Simulation summary

Within r²SCAN, Ag2Rh3Sb (P-3m1, no. 164) ((0001) biaxial strain, ε = -1.2%) is found to have a calculated electronic band gap of 0.0 eV.

Within r2SCAN+rVV10, VTa2Te6 (C2/m, no. 12) is found to have a DOS at the Fermi level (SOC included) of 0.22 per eV per atom.

BiYTe3 (R3m, no. 160) was studied in r²SCAN, where its ε∞ (r2SCAN) equals 13.21.

Ga2Ir3La5 (I2_13, no. 199) was studied in r²SCAN, where its DOS at the Fermi level (SOC included) equals 1.01 per eV per atom.